DFT results

trigonal LiTl2RhBr6 (P-3m1); r²SCAN+rVV10; F_vib including zero-point energy at 50 K: 19 meV per atom; F_vib including zero-point energy at 100 K: 10 meV per atom; F_vib including zero-point energy at 200 K: -23 meV per atom; F_vib including zero-point energy at 298 K: -66 meV per atom; F_vib including zero-point energy at 600 K: -244 meV per atom; F_vib including zero-point energy at 1000 K: -539 meV per atom
rhombohedral Ge2Se3 (R-3m); r²SCAN+rVV10; √⟨u²⟩ per Cartesian component for Ge at 0 K: 0.047 Å; √⟨u²⟩ per Cartesian component for Se at 0 K: 0.044 Å
YInSe2 (R-3m); HSE06 with spin-orbit coupling where it matters, at 300 K; electron density-of-states effective mass (HSE06): 3.00 m0
rhombohedral Y2Co3Si (R-3m); r²SCAN; E_form: -0.3 eV per atom
tetragonal NbW4Si10 (I4/mmm); r²SCAN; DOS at the Fermi level (SOC included): 0.15 per eV per atom; SOC-corrected cohesive energy: 5.87 eV per atom
tetragonal LaPdGe (I41md); r²SCAN; average net Bader charge per La atom: 1.61 e; average net Bader charge per Pd atom: -0.95 e; average net Bader charge per Ge atom: -0.65 e
orthorhombic YAuO3 (Pbcm); r²SCAN; V/N: 13 Å³/atom
tetragonal YbC2 (I4/mmm); r²SCAN; Vzz(C): -6.51 ×10²¹ V/m²; quadrupole asymmetry parameter for carbon: 0.00
monoclinic Ba2Gd(BO3)2Cl(001) (P21/m), top layer Ba, then Cl; r²SCAN; surface relaxation Δz of the outer Ba atoms (relative to the slab center, outward positive): -0.20 Å
monoclinic Ca2FeSn2 (C2/m); r²SCAN (remark: metallic, and in good metals electrons carry most of the heat); bulk/shear modulus ratio: 1.49; compressional wave velocity: 4.47 km s⁻¹; transverse wave speed cT: 2.66 km s⁻¹; average speed of sound: 2.94 km s⁻¹; TD: 296 K; κ_min: 0.62 W/m-K
tetragonal ScRuSn2 (I4/mmm); r²SCAN; shortest Ru–Sn distance: 2.69 Å; shortest Sc–Ru distance: 2.84 Å; first-neighbor distance r(Sn–Sn): 3.12 Å
monoclinic CuNb13O33 (C2/m), n-type conduction; HSE06+SOC; thermoelectric power at 600 K and a carrier density of 1e+18 cm⁻³: -568 μV/K; thermoelectric power at 600 K and a carrier density of 1e+19 cm⁻³: -370 μV/K; thermoelectric power at 600 K and a carrier density of 1e+20 cm⁻³: -171 μV/K; thermoelectric power at 600 K and a carrier density of 1e+21 cm⁻³: -46 μV/K
tetragonal Fe2GeS4 (I-42m); r²SCAN; bulk modulus B: 43 GPa
rhombohedral Ti3MoC4 (R-3m); SevenNet-0 (machine-learned potential) (remark: without LO-TO splitting); maximum zone-center phonon frequency (no LO-TO splitting): 666 1/cm
BaTiO3/Ba0.5Sr0.5HfO3 on Ba0.5Ca0.5HfO3(001); a dielectric-dependent hybrid+SOC; VBO (BaTiO3 relative to Ba0.5Sr0.5HfO3): 0.833 eV; calculated band gap of BaTiO3: 3.048 eV; calculated band gap of Ba0.5Sr0.5HfO3: 6.009 eV
tetragonal Sc4RuCo (I422); GGA-PBEsol; wavenumber of the lowest-lying optical phonon at the Brillouin zone centre (negative if imaginary): 76.84 1/cm
monoclinic K3Bi2InS6 (C2/m); r²SCAN+rVV10; average Bader volume of K: 20.8 Å3; average Bader volume of Bi: 22.1 Å3; average Bader volume of In: 15.6 Å3; average Bader volume of S: 31.2 Å3
tetragonal CdIn2GeN4 (I-42m); HSE06; calculated band-gap energy: 1.1 eV
triclinic C10H8N2O2S2Sn (P-1), recoil-free γ-ray resonance absorption by tin-119; r²SCAN+rVV10; Sn Mössbauer isomer shift with respect to CaSnO3 or SnO2: 3.08 mm/s; Sn quadrupole splitting: 2.10 mm/s; Vzz(Sn): -24.3 ×10²¹ V/m²; quadrupole asymmetry parameter for tin: 0.51
elpasolite Rb2NaBiF6; r²SCAN; E_form: -2.8 eV per atom
IrZnGe (P4/nmm); r²SCAN; absolute value of eQV_zz/h at the germanium nucleus: 51.2 MHz; highest nuclear quadrupole resonance frequency of germanium: 8.54 MHz
CdS (P63mc), Li on Cd's site, site 2b at 1/3 2/3 0.83; r²SCAN+rVV10 with HSE06 band edges; charge-state transition level (0/−1) referenced to the VBM: 0.34 eV; charge-state transition level (0/−1) under the CBM: 1.83 eV
monoclinic YSc2Au6 (C2/m); r²SCAN; average Bader volume of Y: 13.6 Å3; average Bader volume of Sc: 10.7 Å3; average Bader volume of Au: 23.2 Å3
tetragonal YCoIrGe2 (I-4m2); r²SCAN; total magnetic moment per atom: 0.0 μB per atom
amorphous O71.43Ta28.57, interstitial boron atom, site average; HSE06 (remark: this method missed its lab check; a learned potential made the glass); Et − EV, vertical transition +2 → +3: 2.92 eV; vertical transition level (+2 → +3), depth below the conduction band minimum: 1.98 eV; Et − EV, vertical transition +1 → +2: 2.57 eV; vertical transition level (+1 → +2), depth below the conduction band minimum: 2.32 eV
KTlSSe (I212121); MACE-MPA-0 (machine-learned potential); wavenumber of the lowest-lying optical phonon at the Brillouin zone centre (negative if imaginary): 42.86 1/cm
monoclinic SrAgF4 (C2/m); r²SCAN; √⟨u²⟩ per Cartesian component for Ag at 0 K: 0.043 Å; √⟨u²⟩ per Cartesian component for Sr at 0 K: 0.041 Å; √⟨u²⟩ per Cartesian component for F at 0 K: 0.067 Å
monoclinic AlAu3O6 (C2/m), +0.5% [010] uniaxial strain; HSE06; calculated lowest direct band-gap energy E_dir: 2.699 eV; E_strained − E_unstrained: 0.235 meV per atom; σ_uniaxial (tensile > 0): 1.306 GPa
F-43m GaSb(110) on Pm-3m LaAlO3(110); r²SCAN+rVV10; work of separation per unit area: 0.562 J m-2; minimum distance across the interface d_min: 1.92 Å; interface dipole: 0.923 eV
tetragonal Y2AuAg3(110) (P4mm), 10.4 Å thick layer; SOGGA (remark: doubtful: it includes the strain energy of another functional's geometry); surface formation energy: 1.1 J m-2
tetragonal Hf3TaNi4GaSn3 (P-42m); r²SCAN; E_form: -0.6 eV per atom
trigonal CsK5Sb2 (P3m1); GGA-PBEsol; wavenumber of the lowest-lying optical phonon at the Brillouin zone centre (negative if imaginary): 32.61 1/cm